Calculated properties

Within DFT (r2SCAN), Gd$_2$Ca$_2$O$_5$ (No. 63) is found to have a formation energy of -3.44 eV per atom.